First-principles data

1. Mg5Pt4Ag [P4/mmm]: r2SCAN energy of formation -0.8 eV/atom
2. CdIr2Se4 [C2/m]: r2SCAN energy of formation -0.4 eV/atom
3. Sc4MgCo3 [P4/mmm]: r2SCAN energy of formation -0.3 eV/atom
4. NiCu5 [Cmmm]: r2SCAN energy of formation 0.0 eV/atom
5. BaIn2Sn2Sb2 [R-3m]: r2SCAN energy of formation -0.5 eV/atom
6. CsNa2As [R-3m]: PBEsol energy of formation -0.3 eV/atom
7. RbKNa2Bi2Si2O7(CO3)2 [P-1]: r²SCAN+rVV10 energy of formation -2.1 eV/atom
8. CaNiOTe [P21/m]: r2SCAN energy of formation -1.5 eV/atom
9. K2W(O2)4 [R-3c]: r2SCAN energy of formation -1.2 eV/atom
10. CuPtWO6 [Pc]: r2SCAN energy of formation -1.3 eV/atom
11. GdPdPb [P-62m]: r2SCAN energy of formation -0.8 eV/atom
12. Li3MnPt4Sn4 [P-43m]: PBEsol (remark: not the ground state) energy of formation -0.5 eV/atom
13. Rb2Au2Se3 [C2/c]: r²SCAN+rVV10 energy of formation -0.7 eV/atom
14. YZrBi [P4/nmm]: r²SCAN+rVV10 (remark: doubtful: it includes the strain energy of another functional's geometry) energy of formation -0.7 eV/atom
15. Cu2I4BrCl [Pm]: SevenNet-l3i5 (machine-learned potential) energy of formation -0.3 eV/atom
16. rhombohedral Cs4PbBr6: PBE energy of formation -1.6 eV/atom
17. In3B2PAs4 [Imm2]: r²SCAN+SOC (remark: doubtful: it includes the strain energy of another functional's geometry) energy of formation 0.0 eV/atom
18. Y0.5Gd0.5VO4 [I41/amd], random solid solution: r2SCAN energy of formation -3.3 eV/atom
19. CsCa(N3)3·H2O [P-1]: r2SCAN energy of formation -0.4 eV/atom
20. Ir2VAl [P4/mmm]: r2SCAN energy of formation -0.8 eV/atom
21. Cd2Hg2SeS2Te [Pm]: r2SCAN energy of formation -0.5 eV/atom
22. LuSnSbTe4 [R3m]: HSE06 (remark: doubtful: it includes the strain energy of another functional's geometry) energy of formation -0.7 eV/atom
23. Ca2Cl3F [Pmn21]: PBEsol energy of formation -2.8 eV/atom
24. RhNi7 [Fm-3m]: GAM energy of formation 0.0 eV/atom
25. La2MgNiO6 [R-3]: r²SCAN+U energy of formation -2.8 eV/atom
26. CrVO4-type AlPO4: RPA@r²SCAN energy of formation -2.8 eV/atom; vs measured: AlPO4 (berlinite, P3121): formation enthalpy -1733.9 kJ/mol, or -2.9951 eV/atom (single crystal, 298 K)
27. MgCdSn2Sb4 [I-4]: PET-OMat-S (machine-learned potential) energy of formation -0.1 eV/atom
28. LiInO2 [R-3m]: HSE06 energy of formation -1.7 eV/atom
29. In3Ga2Bi5 [P4/mmm]: SCAN+rVV10 (remark: doubtful: it includes the strain energy of another functional's geometry) energy of formation 0.1 eV/atom
30. Pb2HgS2Te [Cm]: WC energy of formation -0.4 eV/atom
31. BaSrCoF6 [P-31c]: r²SCAN+U energy of formation -3.5 eV/atom
32. CsCaCuH4 [P21/m]: r2SCAN energy of formation -0.4 eV/atom